Calculated properties

GeSi7 in R-3m (+0.8% biaxial epitaxial strain on (0001), i.e. {111} referred to the cubic parent cell) was studied in revTPSS, where its density of states within about 0.4 eV of the Fermi level equals 0.454 states/eV per atom.
Ta4RhSn in I422 was studied in optB88-vdW, where its density of states within about 0.4 eV of the Fermi level equals 0.881 states/eV per atom.